Calculated properties

Q: What does r2SCAN give for MnRh₆Sc₅ [#71]?
A: The unit-cell volume (Z = 2) is 386.4 Å³ and the volume per atom is 16.10 Å³.

Q: What does r2SCAN give for AlCa₃ [#221]?
A: The unit-cell volume is 127.6 Å³ and the number of formula units Z is 1.

Q: What does r2SCAN+U give for MnO₃Pr [#62]?
A: The unit-cell volume is 244.4 Å³, the number of formula units Z is 4 and the volume per atom is 12.22 Å³.

Task: estimate the r2SCAN result for CuLaMgP₂ [#156].
Answer: unit-cell volume 103.1 Å³ and number of atoms in the cell 5